Simulation summary

r2SCAN meta-GGA predicts that BaMg2Ag2In2 (space group #166) has a reflectance (450 nm) of 52 %, a reflectance (550 nm) of 48 %, a reflectance (633 nm) of 47 % and a reflectance (650 nm) of 50 %.